L12 MnNi3, transition: Curie
functional: r²SCAN linear response, Monte Carlo
Curie temperature from linear response: 1525 K
measured: Curie temperature 753 K (Cu3Au type, ordered)